DFT results

formula  space group  case  method  remark  result
RaHfS3  Pm-3m  -  r2SCAN with spin–orbit coupling  -  spin-orbit split-off energy 0.046 eV; magnitude of the valence-band spin splitting 0.00 meV; α (VB spin splitting) 0.00 eV Å; conduction-band split-off energy 0.23 eV; conduction-band spin splitting 0.00 meV
SrAu3Sb  Cmcm  -  r2SCAN+rVV10  -  Im ε_inter at ħω = 0.5 eV 51; Im ε_inter at ħω = 0.75 eV 64; Im ε_inter at ħω = 1 eV 45; Im ε_inter at ħω = 1.25 eV 40; Im ε_inter at ħω = 1.5 eV 26; Im ε_inter at ħω = 2 eV 14
orthorhombic ZnNa2S2  Ibam, orthorhombic  p-type carriers  HSE06 with spin–orbit coupling  -  Seebeck coefficient at 900 K and a carrier concentration of 1e+18 cm⁻³ 785 uV/K; Seebeck coefficient at 900 K and a carrier concentration of 1e+19 cm⁻³ 587 uV/K; Seebeck coefficient at 900 K and a carrier concentration of 1e+20 cm⁻³ 389 uV/K; Seebeck coefficient at 900 K and a carrier concentration of 1e+21 cm⁻³ 200 uV/K
monoclinic cadmium pyroantimonate (Cd2Sb2O7)  C2/m, monoclinic  -  PBEsol  -  compression modulus 82 GPa
Ca2BiGaO6  P21/c  O vacancy, site 4e at 0.26 0.7 0.05, in equilibrium with the phases into which the crystal would decompose  r2SCAN with HSE06 band edges  further charges may be stable  defect formation energy at the valence band maximum (q = +2) -1.84 eV; defect formation energy at the valence band maximum (q = +1) 0.01 eV; defect formation energy at the valence band maximum (q = 0) 2.00 eV
orthorhombic In4PdSr  Cmcm, orthorhombic  neutral Pd vacancy, palladium-rich environment  r²SCAN  -  energy of formation with atoms fixed at their unrelaxed positions 1.90 eV; total moment difference (final − initial) 0.0 Bohr magnetons
triclinic V3NbMn2O12  P1, triclinic  -  HSE06  -  maximum absolute site-projected moment within Mn spheres 4.16 Bohr magnetons; maximum absolute site-projected moment within V spheres 0.12 Bohr magnetons
monoclinic CoGe2F6  C2/c, monoclinic  -  r2SCAN+U shifted to the HSE06 gap  -  refractive index in the long-wavelength limit 1.65; high-frequency dielectric constant ε∞ 2.72; refractive index n (λ = 589 nm) 1.68; Δn (long-wavelength limit) 0.047; birefringence at 589 nm 0.056; constringence 35
cubic AlPdRhSc  F-43m, cubic  -  r²SCAN  -  plasma frequency 5.58 eV; root-mean-square Fermi velocity 5.67 ×10⁵ m/s; ρλ 9.41 ×10⁻¹⁶ Ω m²
cubic CdCoGd4  F-43m, cubic  (100) surface  r²SCAN  -  E_surf 1.1 J/m2
trigonal Ir2Ba4O9  P-3m1, trigonal  (0001) surface, terminated by half a layer of Ba over BaO3  r²SCAN  -  vacuum work function 1.4 eV
orthorhombic RhY2As  Amm2, orthorhombic  -  r²SCAN  -  Bader partial charge averaged over Y sites 1.67 e; Bader partial charge averaged over Rh sites -1.69 e; Bader partial charge averaged over As sites -1.65 e
orthorhombic rhodium orthovanadate (RhVO4)  Cmcm, orthorhombic  (112) surface, terminated by 2 O over O, from the bulk band edges  r²SCAN  -  surface electron affinity χ 5.7 eV
orthorhombic Ta2Ti2Pb4O13  Imm2, orthorhombic  -  r²SCAN  -  energy above the convex hull 0.0 meV/atom; E_coh per atom 6.04 eV/atom; density 8.67 g/cm^3; ΔHf (incl. SOC) -2.477 eV/atom
rhombohedral chromium trichloride  -  -  r2SCAN+U+rVV10  without LO-TO splitting  top zone-centre optical mode 378 cm-1
triclinic ordered Zn0.75Cd0.25AlAsO  P1, triclinic  -  r2SCAN+rVV10  -  reciprocal of the direction-averaged inverse hole effective mass 0.661 m_0; ΔE_mix vs. Pca21 ZnAlAsO and Pca21 CdAlAsO -1.720 meV/atom
Ag0.9Cu0.1AlO2  R-3m  random alloy  r²SCAN  -  energy of mixing 4.3 meV/atom; alloy interaction parameter 0.190 eV per shared site; density 6.19 g/cm^3; excess volume over the linear Vegard interpolation between end members 0.0 %
trigonal TiScSbO6  P-31c, trigonal  -  r²SCAN  -  Pugh ratio (K/G) 1.99; longitudinal speed of sound 7.73 km s⁻¹; transverse wave speed cT 4.24 km s⁻¹; mean sound speed 4.73 km s⁻¹; Debye temperature 625 K; theoretical minimum κL 1.8 W/m·K
monoclinic UK2Br4Cl2  C2/m, monoclinic  -  r2SCAN+U  -  energy above the convex hull 16 meV/atom; density 3.72 g/cm^3
monoclinic CsMnF4·2H2O  C2/c, monoclinic  -  r2SCAN+U  -  net magnetic moment μ 0.3 μB per atom
La2Au3Ge5  Ibam  -  r²SCAN  -  Ge 4s electron count per atom (filled states) 1.5; band center ε_4s − EF of occupied Ge states -8.86 eV; Ge 4p electron count per atom (filled states) 2.8; band center ε_4p − EF of occupied Ge states -3.83 eV
monoclinic Ni2SiP4O14  C2/c, monoclinic  -  r2SCAN+U and HSE06  -  static εr 6
orthorhombic Sc2Cu2O5  Pna21, orthorhombic  -  r²SCAN  -  single-axis rms displacement u_rms (Cu, 298 K) 0.078 Å; single-axis rms displacement u_rms (Sc, 298 K) 0.069 Å; single-axis rms displacement u_rms (O, 298 K) 0.075 Å
Hf3CP2  P-3m1  -  r²SCAN  -  Hf 5d electron count per atom (filled states) 3.0; C 2p electron count per atom (filled states) 3.4; band center ε_2p − EF of occupied C states -3.71 eV; P 3p electron count per atom (filled states) 3.8; band center ε_3p − EF of occupied P states -4.38 eV